| crystal | symmetry | method | result |
|---|---|---|---|
| NaAsS2 | R-3 | r2SCAN+rVV10 | unit-cell volume (hexagonal axes) 1704 Å³; number of formula units Z 18 |
| rock-salt SnS | Fm-3m | PBE | unit-cell volume 202.4 Å³; number of atoms in the cell 8; volume per atom 25.31 Å³ |
| HgS₂TeZn₂ | Cm | PBEsol | unit-cell volume (12 atoms) 285.9 Å³ |
| CdSeSn₃Te₃ | Pmmm | PBEsol | unit-cell volume 229.3 Å³; number of formula units Z 1 |